DFT results

r2SCAN+rVV10 with HSE06 band edges gives N replacing O (N_O) in rhombohedral Bi6WO12 (R-3, #148) (frac. coords [0.04, 0.17, 0.88], Wyckoff symbol 18f) an E_ZPL (electron capture, initial charge 0) of 2.69 eV, an E_rel (e⁻ capture at q = 0) of 1.03 eV, an average vibrational quantum for electron capture by a centre of charge 0 of 43 meV, a lower limit on the Huang–Rhys factor for electron capture by a center of charge 0 of 23.8, a classical NMP barrier (e⁻ capture, initial charge state 0) of 0.67 eV and a PL peak position for radiative electron capture by the 0 charge state of 1.66 eV. optB88-vdW gives trigonal LaIrSbO6 (P-31m, #162) (remark: doubtful: it includes the strain energy of another functional's geometry) a total-energy difference E − E(ordered P312) of 42.23 meV/atom. r²SCAN predicts that tetragonal La3Al2O7 (I4/mmm, #139) (remark: metallic, and in good metals electrons carry most of the heat) has a bulk-to-shear modulus ratio of 1.76, a longitudinal sound velocity vL of 7.02 km s⁻¹, a transverse speed of sound of 3.99 km s⁻¹, an average speed of sound of 4.44 km s⁻¹, a ΘD of 578 K and a glass limit of κ_lat of 1.6 W m⁻¹ K⁻¹. PBEsol predicts that tetragonal CrSnO4 (I-4m2, #119) has a cell volume per atom of 12 A^3/atom. r²SCAN predicts that monoclinic CH5NSe2 (Pc, #7) (pressurized to 4 GPa) has a calculated bandgap of 0.9 eV. r²SCAN gives orthorhombic GaAlO3 (Pna2_1, #33) a minimum Al–O interatomic distance of 1.80 Å and a minimum Ga–O interatomic distance of 1.81 Å. r2SCAN+rVV10 predicts that triclinic AuZrF6 (P-1, #2) has an energy above hull (E_hull) of 143 meV/atom, an E_coh per atom of 4.69 eV atom⁻¹, a calculated density of 5.64 g/cm³ and a formation energy with SOC of -2.803 eV atom⁻¹. r2SCAN+U predicts that monoclinic SrMoSiO5 (C2/c, #15) has an average Bader volume per Sr atom of 16.5 Å³, an average Bader volume per Mo atom of 10.7 Å³, an average Bader volume per Si atom of 2.9 Å³ and an average Bader volume per O atom of 14.5 Å³. HSE06 + SOC gives hexagonal YZnGe (P6_3/mmc, #194) an undoped electrical conductivity over relaxation time at room temperature of 160 ×10¹⁸ per Ω m s, an undoped electrical conductivity over relaxation time at 600 K of 160 ×10¹⁸ per Ω m s and an undoped electrical conductivity over relaxation time at 900 K of 160 ×10¹⁸ per Ω m s. r²SCAN gives orthorhombic Y3Si2O8Cl (Pnma, #62) a minimum Si–O interatomic distance of 1.61 Å, a minimum Y–O interatomic distance of 2.21 Å and a minimum Y–Cl interatomic distance of 2.79 Å. PBEsol gives tetragonal ordered Hf0.5Zr0.5N (P4/mmm, #123) a minimum optical phonon frequency ω_min at the Γ point (imaginary modes negative) of 176.7 cm⁻¹, an e-ph resistivity at room temperature (I ∥ ab) of 10.97 μΩ-cm, a phonon-limited resistivity along the c axis at room temperature of 10.93 μΩ-cm, a λep of 0.688 and an average distance an electron travels between collisions at room temperature of 6.169 nm. r2SCAN+rVV10 gives Ba3V2S8 (R-3m) a calculated density of 3.81 g/cm³, a decomposition energy (negative if stable) of -19 meV/atom and an E_coh per atom of 4.87 eV atom⁻¹. r2SCAN+rVV10 with HSE06 band edges gives Br vacancy in Cs2RbGe2Br7 (C2/m) (site 2b at 0 0.5 0) (remark: further charges may be stable) a transition level ε(0/+1) measured from the VBM of 1.04 eV, a donor ionization energy (0/+1) of 0.72 eV, an acceptor ionization energy (-1/0) of 1.06 eV and a transition level ε(-1/0) measured down from the CBM of 0.70 eV. r2SCAN + SOC gives Aurivillius-phase BaBi2Nb2O9 an a-axis electrical conductivity per relaxation time σ/τ of the undoped material at 900 K of 0.00015 ×10¹⁸ per Ω m s. r2SCAN+rVV10 predicts that monoclinic C20H32O6 (C2, #5) has an energy above hull (E_hull) of 169 meV/atom, an E_coh per atom of 4.51 eV atom⁻¹ and a calculated density of 1.26 g/cm³. r2SCAN with HSE06 band edges gives a H interstitial (H_i) in hexagonal Li2O2 an E_ZPL (electron capture, initial charge 0) of 3.20 eV, an E_rel (e⁻ capture at q = 0) of 1.88 eV, a PL peak position for radiative electron capture by the 0 charge state of 1.33 eV and a luminescence band width at room temperature for capture of an electron by the defect with charge 0 of 0.85 eV.